DFT results

## cubic Al1 Cu1 Ir1 Ti1 [F-43m, cubic]
r²SCAN results
computed SOC-corrected band gap: 0.00 eV

## tetragonal N1 Pt1 Sb1 Sr2 [P4/mmm, tetragonal]
HSE06 results
computed SOC-corrected band gap: 0.00 eV

## monoclinic Au2 Bi2 In2 Pt1 [C2/m, monoclinic]
HSE06 results
computed SOC-corrected band gap: 0.00 eV

## tetragonal Sn3 Te1 [P4/mmm, tetragonal]
HSE06 results
computed SOC-corrected band gap: 0.00 eV